largely disordered BaW on amorphous ZrO2 with 7 O/nm² between them was studied in r²SCAN (remark: a learned potential made the glass; this method failed its lab check), where its effective work function of the metal on the dielectric equals 3.386 eV.
SbAsTe3 [C2/m] was studied in r2SCAN+rVV10, where its modulus of elasticity in shear equals 19 GPa and its elastic modulus equals 46 GPa.
Within HSE, Ge on Si's site in amorphous HfSiO4 (mean over sites) (remark: this method failed its lab check; a learned potential made the glass; the carrier often lies away from the defect) is found to have a (1+/0) CTL above the VBM of 0.69 eV and a (1+/0) CTL below the CBM of 5.25 eV.
Sc7Rh2Te2 [Imm2] was studied in r2SCAN+rVV10, where its ρ equals 5.37 g/cm^3, its decomposition energy ΔEd (compound minus competing phases) equals 11 meV/atom, its E_coh per atom equals 5.10 eV/atom and its Fermi-level density of states equals 0.73 per eV per atom.
Within r2SCAN shifted to the HSE06 gap, NaScB2O5 [P2_1/c] is found to have a direct absorption onset at α = 1 μm⁻¹ of 7.07 eV, a calculated absorption onset relative to the band gap of 0.06 eV, a direct absorption onset at α = 10 μm⁻¹ of 7.16 eV, a direct absorption coefficient at 589 nm of 0.00 per μm and a limiting efficiency of a 0.5-micrometre-thick solar cell based on the direct absorption spectrum of 0.0 %.
Within r²SCAN, RhPd2In4 [I4/mmm] is found to have a nearest-neighbour Pd–In distance of 2.79 Å and a nearest-neighbour Rh–In distance of 2.79 Å.
FeTi4Ge2TaO16 [C2/m] was studied in PBEsol+U, on the structure from r2SCAN+U, of the electrons alone, at long wavelengths, where its index of refraction equals 2.583 and its birefringence Δn equals 0.285.
Within r²SCAN, monoclinic lanthanum tantalate is found to have a La 5d orbital occupancy per atom of 1.1, an occupied La 5d band centre relative to the VBM of -2.41 eV, a La 4f orbital occupancy per atom of 0.2, an occupied La 4f band centre relative to the VBM of -1.31 eV, a Ta 5d orbital occupancy per atom of 2.3 and an occupied Ta 5d band centre relative to the VBM of -3.40 eV.
Within r2SCAN+rVV10, P-6m2 MoP(10-10) on P4/mmm CoPt(101) is found to have an ideal work of separation of 3.50 J/m², a shortest nearest-neighbor distance across the interface of 2.21 Å and a work function difference (film minus the substrate) of 0.309 eV.
Sr2AgAu4Sb3 [P-4m2] was studied in r2SCAN+rVV10, where its absorption cross section per particle volume (C_abs/V) for a small sphere immersed in water, 400 to 700 nm equals 14 μm²/μm³ and its absorption cross section per particle volume (C_abs/V) for a small sphere immersed in water, 700 to 1350 nm equals 7.4 μm²/μm³.
Within r2SCAN with HSE06 band edges, a magnesium vacancy (V_Mg) in beta-magnesium sulfate is found to have an emission FWHM at room temperature for electron capture in charge state -1 of 1.00 eV.
Within HSE, a neutral tellurium vacancy (V_Te) (site 6 of 6) in Cd3HgZn2Te6 [P1] (36-atom cell) is found to have a calculated maximum bandgap in the neighbourhood of the Fermi energy of 1.801 eV and a calculated HOMO-LUMO energy gap ΔEHL of 1.801 eV.